Formula; Symmetry; Case; Theory; Remark; Average electron effective mass [mₑ]; measured
6H-SiC; -; +5.4% shear, axes [11-20] and [1-100]; GLLB-SC; -; 0.48; unstrained SiC (6H, P63mc): electron mass = 0.61 m_e
barium magnesium tungsten fluoride BaMgWF7; #14; -; r2SCAN+U; -; 0.55; -
strontium zinc chloride SrZn2Cl6; #12; -; GGA-PBEsol; -; 0.51; -
cesium neodymium protactinium sulfide Cs2Nd2PaS6; #12; -; r2SCAN+rVV10; -; 1.10; -
C18H16N4O2; P-1; at 2 GPa; GLLB-SC; doubtful; 8.00; -
HfZr2S5Se; #156; -; r²SCAN; -; 0.66; -
strontium ruthenium oxide Sr2RuO5; #62; -; r²SCAN; -; 13.00; -
Li3In(AsO4)2; #12; -; r²SCAN; -; 0.46; -